Simulation summary

When Ga0.8In0.2As (alloy, F-43m) is measured, the band gap is 1.13 eV (film, 300 K, direct; epitaxial single crystal on (100) GaAs, n = 1e17-1e18 cm-3, electroreflectance). At the HSE06 level, InGa4As5 (space group I-4m2) (on the lattice of InGa4P5) shows a calculated min. direct gap of 1.749 eV.
Experiment gives Cu3N (Pm-3m) a smallest direct gap of 2.21 eV (film, deposited in pure N2 at 3.5 Pa, Tauc plot). According to LC-ωPBE, anti-ReO3 Cu3N (-1.6% biaxial strain parallel to (110)) has a calculated min. direct gap of 5.425 eV.
At the HSE06 level, ordered Hf0.5Ti0.5SnC2 (space group P3m1) shows a calculated min. direct gap of 2.074 eV.
According to PBEsol+D3(BJ), CuCd2GaSe4 (copper cadmium gallium selenide) (space group I-42m) (constrained to the CuHg2GaSe4 lattice) (remark: doubtful: the gap is so narrow that the bands may be crossed or inverted) has a calculated min. direct gap of 0.049 eV.
At the HSEsol level, Cs2Pt3Te4 (cesium platinum telluride) (space group Fmmm) shows a calculated min. direct gap of 1.995 eV.
At the evGW0@PBEsol level, monoclinic NbAlO4 (space group C2/m) (uniaxial strain ε = +0.75% along [010]) shows a calculated min. direct gap of 6.439 eV.
According to TPSS, ordered RuAl1.5Ga0.5 (space group C2) (remark: doubtful: the gap is so narrow that the bands may be crossed or inverted) has a calculated min. direct gap of 1.124 eV.
According to HSE12s, RbLiPdF6 (rubidium lithium palladium fluoride) (space group P312) has a calculated min. direct gap of 5.349 eV.
According to HSE06, Pb5Mg2Se2Te5 (space group R3m) has a calculated min. direct gap of 0.967 eV.
According to HSEsol+SOC, a two-dimensional (2D) nanosheet of ordered BiSbS1.5Te1.5 (space group Pm) (2-layer-thick film) has a calculated min. direct gap of 0.366 eV.
At the HSE12 level, Al2Ga3InAs2Sb4 (space group P1) (uniaxial strain ε = -1% along [010]) shows a calculated min. direct gap of 1.284 eV.
According to vdW-DF-C09, GaNbO4 (gallium niobium oxide) (space group C2/m) ((001)-plane biaxial strain: +4.5%, cell clamped out of plane) has a calculated min. direct gap of 3.421 eV.
At the r2SCAN level, CaSiTeO6 (space group P-6c2) (uniaxial strain ε = +3% along [0001]) shows a calculated min. direct gap of 4.463 eV.
When bulk MgBi2O6 (trirutile, P42/mnm) is measured, the band gap is 1.61 eV. At the GW (G0W0@r2SCAN) level, the (001) surface plane of MgBi2O6 (magnesium bismuth oxide) (space group P4_2/mnm) (film 9.8 angstroms in thickness) shows a calculated min. direct gap of 2.402 eV.
At the HSE06 level, HgB2GeO6 (space group R-3) ((11-20)-plane biaxial strain: -2.25%, cell clamped out of plane) shows a calculated min. direct gap of 4.341 eV.
According to LDA, BaZn2As2 (barium zinc arsenide) (space group P-3m1) (+2% biaxial strain parallel to (0001)) (remark: doubtful: the gap is so narrow that the bands may be crossed or inverted) has a calculated min. direct gap of 0.218 eV.
According to RS-DDH, ordered YSc0.5In0.5N2 (space group Cmmm) (uniaxial strain ε = -3% along [010]) has a calculated min. direct gap of 1.504 eV.
At the HSE06 level, MgSrNI (space group P6_3mc) shows a calculated min. direct gap of 2.606 eV.
At the HSE06 level, Pb2Cd2SnSe5 (lead cadmium tin selenide) (space group Cm) (constrained to the Pb2Cd2ZnSe5 lattice) shows a calculated min. direct gap of 1.379 eV.
At the HSE06+D3(BJ) level, C14H30Cl2N4O8 (space group P1) (at 4 GPa) shows a calculated min. direct gap of 6.351 eV.
At the vdW-DF-cx level, InGaAlN3 (indium gallium aluminum nitride) (space group Cm) shows a calculated min. direct gap of 1.354 eV.
At the LDA level, AlB2N3 (space group I-4m2) ((001)-plane biaxial strain: +1%, cell clamped out of plane) shows a calculated min. direct gap of 3.510 eV.
At the HSE06 level, the (11-20) surface plane of MgCN2 (space group R-3m) (film 8.2 angstroms in thickness) shows a calculated min. direct gap of 4.554 eV.
According to r2SCAN, ordered AgBr0.5I0.5 (space group P4_2cm) has a calculated min. direct gap of 2.284 eV.